DFT results

According to r²SCAN, Sr$_{2}$PtAu$_{3}$ (Pmm2, No. 25) has a unscreened plasma energy of free electrons of 4.49 eV, a least unscreened plasma energy over polarisations of 3.57 eV, a lowest plasmon of 7.65 eV, a sunlight absorbed by an opaque piece of 53 %, a daylight through a 10 nm film of 44 % and a width of hyperbolic range of 0.00 eV.
At the r²SCAN+U level, Ca3Co2O7 (Cc) shows a net magnetic moment of 0.0 μB/atom.
At the r²SCAN level, BaCo2In3 (Cmcm) shows a bulk modulus of 61 GPa.
According to r²SCAN+U, K$_{2}$MgFeCl$_{6}$ (C2/m, No. 12) has a volume of 24 Å³/atom.